Computed values

At the DFT (r2SCAN) level, CuInMgNi (F-43m, no. 216) shows an unscreened plasma energy of the conduction electrons of 7.27 eV, a lowest plasmon energy of 13.11 eV, a solar absorptance αs (opaque) of 34 %, a fraction of daylight transmitted by a 10-nm-thick film of 26 % and a mean imaginary dielectric constant ε₂ due to interband transitions at wavelengths of 800 to 2500 nm of 7.0.
According to DFT (r2SCAN), Cu2NbSi4Zr (P4mm, no. 99) has an unscreened plasma energy of the conduction electrons of 3.05 eV, a smallest principal value of unscreened ħω_p of 1.68 eV, a lowest plasmon energy of 18.82 eV, a solar absorptance αs (opaque) of 46 %, a fraction of daylight transmitted by a 10-nm-thick film of 20 % and a spectral width of the hyperbolic regime of 0.06 eV.
At the DFT (r2SCAN) level, TiV2Au (P42/mmc) shows an unscreened plasma energy of the conduction electrons of 2.41 eV, a lowest plasmon energy of 13.57 eV, a −ε′/ε″ (633 nm) of 0.04, a solar absorptance αs (opaque) of 39 %, a fraction of daylight transmitted by a 10-nm-thick film of 18 % and a mean imaginary dielectric constant ε₂ due to interband transitions at wavelengths of 800 to 2500 nm of 53.
At the DFT (r2SCAN) level, GeHf2Ni6 (P-3m1, no. 164) shows an unscreened plasma energy of the conduction electrons of 3.24 eV, a smallest principal value of unscreened ħω_p of 2.85 eV, a lowest plasmon energy of 15.19 eV, a −ε′/ε″ (633 nm) of 0.16, a solar absorptance αs (opaque) of 38 % and a fraction of daylight transmitted by a 10-nm-thick film of 19 %.
According to DFT (r2SCAN), Ag6Au3In2 (C2/m, no. 12) has an unscreened plasma energy of the conduction electrons of 7.51 eV, a smallest principal value of unscreened ħω_p of 6.96 eV, a −ε′/ε″ (633 nm) of 2.5, a solar absorptance αs (opaque) of 17 %, a fraction of daylight transmitted by a 10-nm-thick film of 40 % and a spectral width of the hyperbolic regime of 0.00 eV.
According to DFT (r2SCAN), AsBa2Ge3Pd4 (P-4m2, no. 115) has an unscreened plasma energy of the conduction electrons of 3.90 eV, a smallest principal value of unscreened ħω_p of 2.34 eV, a lowest plasmon energy of 12.32 eV, a −ε′/ε″ (633 nm) of 0.69, a solar absorptance αs (opaque) of 39 % and a fraction of daylight transmitted by a 10-nm-thick film of 43 %.
At the r2SCAN+rVV10 level, Bi4Sc5Te (I4/m, no. 87) shows an unscreened plasma energy of the conduction electrons of 3.06 eV, a lowest plasmon energy of 15.63 eV, a solar absorptance αs (opaque) of 57 %, a fraction of daylight transmitted by a 10-nm-thick film of 28 %, a spectral width of the hyperbolic regime of 0.00 eV and a mean imaginary dielectric constant ε₂ due to interband transitions at wavelengths of 800 to 2500 nm of 11.
At the DFT (r2SCAN) level, Ge4Ir2La3Pt2 (Immm, no. 71) shows an unscreened plasma energy of the conduction electrons of 2.77 eV, a smallest principal value of unscreened ħω_p of 2.25 eV, a lowest plasmon energy of 13.30 eV, a solar absorptance αs (opaque) of 52 %, a fraction of daylight transmitted by a 10-nm-thick film of 35 % and a spectral width of the hyperbolic regime of 0.00 eV.
According to DFT (r2SCAN), CoTa2 (I4/mcm, no. 140) has an unscreened plasma energy of the conduction electrons of 3.63 eV, a smallest principal value of unscreened ħω_p of 3.52 eV, a lowest plasmon energy of 20.73 eV, a −ε′/ε″ (633 nm) of 0.05, a solar absorptance αs (opaque) of 38 % and a fraction of daylight transmitted by a 10-nm-thick film of 17 %.
At the DFT (r2SCAN) level, Ir2Sc (P63/mmc, no. 194) shows an unscreened plasma energy of the conduction electrons of 2.17 eV, a smallest principal value of unscreened ħω_p of 1.72 eV, a lowest plasmon energy of 21.20 eV, a solar absorptance αs (opaque) of 36 %, a fraction of daylight transmitted by a 10-nm-thick film of 12 % and a spectral width of the hyperbolic regime of 0.00 eV.
At the DFT (r2SCAN) level, Au3GaBi2 (Imm2) shows an unscreened plasma energy of the conduction electrons of 6.45 eV, a smallest principal value of unscreened ħω_p of 5.89 eV, a lowest plasmon energy of 11.09 eV, a −ε′/ε″ (633 nm) of 0.78, a solar absorptance αs (opaque) of 25 % and a fraction of daylight transmitted by a 10-nm-thick film of 15 %.
According to r2SCAN+U, IrMnO8Rh2 (Cmmm, no. 65) has an unscreened plasma energy of the conduction electrons of 1.96 eV, a smallest principal value of unscreened ħω_p of 1.83 eV, a lowest plasmon energy of 9.58 eV, a solar absorptance αs (opaque) of 65 %, a fraction of daylight transmitted by a 10-nm-thick film of 54 % and a spectral width of the hyperbolic regime of 0.00 eV.
At the DFT (r2SCAN) level, CuPt5Zn6 (Cmmm, no. 65) shows an unscreened plasma energy of the conduction electrons of 6.87 eV, a smallest principal value of unscreened ħω_p of 6.03 eV, a lowest plasmon energy of 14.84 eV, a −ε′/ε″ (633 nm) of 0.62, a solar absorptance αs (opaque) of 32 % and a fraction of daylight transmitted by a 10-nm-thick film of 34 %.
According to DFT (r2SCAN), chromium germanium carbide MAX phase has an unscreened plasma energy of the conduction electrons of 3.45 eV, a smallest principal value of unscreened ħω_p of 3.02 eV, a solar absorptance αs (opaque) of 47 %, a fraction of daylight transmitted by a 10-nm-thick film of 24 % and a mean imaginary dielectric constant ε₂ due to interband transitions at wavelengths of 800 to 2500 nm of 28.
At the DFT (r2SCAN) level, Ag2Al7La2Y (R-3m, no. 166) shows an unscreened plasma energy of the conduction electrons of 3.46 eV, a smallest principal value of unscreened ħω_p of 2.98 eV, a lowest plasmon energy of 13.01 eV, a solar absorptance αs (opaque) of 39 %, a fraction of daylight transmitted by a 10-nm-thick film of 14 % and a spectral width of the hyperbolic regime of 0.00 eV.
According to DFT (r2SCAN), RuSbY (Pnma, no. 62) has an unscreened plasma energy of the conduction electrons of 1.88 eV, a smallest principal value of unscreened ħω_p of 1.63 eV, a lowest plasmon energy of 17.40 eV, a solar absorptance αs (opaque) of 52 %, a fraction of daylight transmitted by a 10-nm-thick film of 29 % and a spectral width of the hyperbolic regime of 0.00 eV.
At the DFT (r2SCAN) level, Al10CaRu2 (Cmcm, no. 63) shows an unscreened plasma energy of the conduction electrons of 2.48 eV, a smallest principal value of unscreened ħω_p of 2.21 eV, a lowest plasmon energy of 16.97 eV, a solar absorptance αs (opaque) of 44 %, a fraction of daylight transmitted by a 10-nm-thick film of 13 % and a spectral width of the hyperbolic regime of 0.00 eV.
According to DFT (r2SCAN), HfScZr4 (Immm, no. 71) has an unscreened plasma energy of the conduction electrons of 3.16 eV, a smallest principal value of unscreened ħω_p of 2.22 eV, a lowest plasmon energy of 7.76 eV, a solar absorptance αs (opaque) of 41 %, a fraction of daylight transmitted by a 10-nm-thick film of 18 % and a spectral width of the hyperbolic regime of 0.00 eV.
At the DFT (r2SCAN) level, V3Mo3B4 (Amm2) shows an unscreened plasma energy of the conduction electrons of 3.97 eV, a smallest principal value of unscreened ħω_p of 3.43 eV, a solar absorptance αs (opaque) of 41 %, a fraction of daylight transmitted by a 10-nm-thick film of 19 %, a spectral width of the hyperbolic regime of 0.00 eV and a mean imaginary dielectric constant ε₂ due to interband transitions at wavelengths of 800 to 2500 nm of 45.
At the DFT (r2SCAN) level, In3Ga9Al2 (Immm) shows an unscreened plasma energy of the conduction electrons of 6.86 eV, a smallest principal value of unscreened ħω_p of 6.13 eV, a lowest plasmon energy of 13.16 eV, a −ε′/ε″ (633 nm) of 1.7, a solar absorptance αs (opaque) of 13 % and a fraction of daylight transmitted by a 10-nm-thick film of 8 %.
At the DFT (r2SCAN) level, Cr2Ge2Th (I4/mmm, no. 139) shows an unscreened plasma energy of the conduction electrons of 2.22 eV, a smallest principal value of unscreened ħω_p of 2.10 eV, a lowest plasmon energy of 16.11 eV, a solar absorptance αs (opaque) of 52 %, a fraction of daylight transmitted by a 10-nm-thick film of 21 % and a spectral width of the hyperbolic regime of 0.00 eV.
According to DFT (r2SCAN), CaPt2Si2 (P4/nmm, no. 129) has an unscreened plasma energy of the conduction electrons of 4.95 eV, a smallest principal value of unscreened ħω_p of 2.18 eV, a lowest plasmon energy of 18.15 eV, a −ε′/ε″ (633 nm) of 0.74, a solar absorptance αs (opaque) of 34 % and a fraction of daylight transmitted by a 10-nm-thick film of 37 %.
At the DFT (r2SCAN) level, Pd2TiZn (I4/mmm, no. 139) shows an unscreened plasma energy of the conduction electrons of 1.98 eV, a lowest plasmon energy of 11.85 eV, a solar absorptance αs (opaque) of 45 %, a fraction of daylight transmitted by a 10-nm-thick film of 20 %, a spectral width of the hyperbolic regime of 0.00 eV and a mean imaginary dielectric constant ε₂ due to interband transitions at wavelengths of 800 to 2500 nm of 34.
At the DFT (r2SCAN) level, Zn5Zr (P6/mmm, no. 191) shows an unscreened plasma energy of the conduction electrons of 3.44 eV, a smallest principal value of unscreened ħω_p of 3.39 eV, a lowest plasmon energy of 13.47 eV, a solar absorptance αs (opaque) of 46 %, a fraction of daylight transmitted by a 10-nm-thick film of 21 % and a spectral width of the hyperbolic regime of 0.00 eV.